First-principles data

V2FeIr3 (Cmmm) by PBEsol+SOC (remark: doubtful; another spin order may be lower) -> magnetic moment per formula unit 0.60 μB